Calculated properties

Sc4Pd2CuAg (space group R-3m) | DFT (r2SCAN) | abs(CQ) for Cu: 3.52 MHz | highest ν_NQR(Cu): 1.76 MHz | Vzz at the Ag nucleus: -1.41 ×10²¹ V/m² | ηQ(Ag): 0.00
GaCr₂V (space group Ama2, No. 40), (010) facet, terminated by 2 Ga, with VCr beneath and, on the other side, VCr-terminated, with 2 Cr beneath | DFT (r2SCAN) | average surface formation energy: 2.21 J m-2 | average tensile surface stress (τ11 + τ22)/2: 1.1 N/m
TlSe-type InTlTe₂ | hybrid DFT (HSE06) | high-frequency dielectric constant: 10.9 | index of refraction: 3.30 | birefringence δ: 0.181 | below-gap reflectance: 0.286 | electronic contribution to the polarizability: 24.0 Å³ per formula unit
P-6m2 TaN(10-10) on P42/mnm GeO2(100) | r2SCAN+rVV10 (remark: this method failed a lab check: work of separation) | work of separation W_sep: 1.28 J m-2
Ni₇Co₅ (space group Cmmm, No. 65) | PBEsol+DMFT | maximum long-time d-shell magnetic moment in the paramagnetic phase: 1.195 Bohr magnetons | largest instantaneous d-shell magnetic moment: 1.725 Bohr magnetons | quasiparticle mass enhancement: 2.538
MoW₂Se₆ (space group P6̄m2, No. 187), rhenium-on-molybdenum substitution, at the allowed chemical potentials that minimize its formation energy | r2SCAN+rVV10 with HSE06 band edges | defect formation energy at the valence band maximum (q = +1): -0.05 eV | defect formation energy at the valence band maximum (q = 0): 0.93 eV
Ag₂Rb₂Cs₂PAs (space group Pm, No. 6) | DFT (r2SCAN) | volume per atom: 34 Å³/atom
Zr₂Se₃S (space group Pmn2₁, No. 31) | r2SCAN+rVV10 and r2SCAN | max. longitudinal piezo coefficient e: 0.06 C/m² | maximum longitudinal piezoelectric coefficient d33*: 3.9 pC/N | highest piezoelectric d constant for shear deformation: 10.8 pC/N | magnitude of dh: 1.7 pC/N | maximum longitudinal piezoelectric voltage coefficient: 33.4 mV m/N | highest thickness coupling coefficient k_t²: 0.2 %
CuGdSi (space group P6₃/mmc, No. 194) | DFT (r2SCAN) | local magnetic moment on Gd: 7.10 Bohr magnetons | local magnetic moment on Si: -0.06 Bohr magnetons
Ca2Rh12Si7 (space group P-3) | DFT (r2SCAN) | electron occupation of the 4d subshell per rhodium atom: 8.4 | barycentre of the filled part of the Rh 4d band referenced to the Fermi energy: -2.77 eV | electron occupation of the 3p subshell per silicon atom: 2.7 | barycentre of the filled part of the Si 3p band referenced to the Fermi energy: -4.02 eV
Ga₂SrAs₂O₇ (space group R32, No. 155) | DFT (r2SCAN) | splitting of the top two valence bands: 0.02 eV
Nb₅HfC₃N₃ (space group P3m1, No. 156) | vdW-DF3-opt1 | DOS within ~0.4 eV of EF: 0.340 states/eV per atom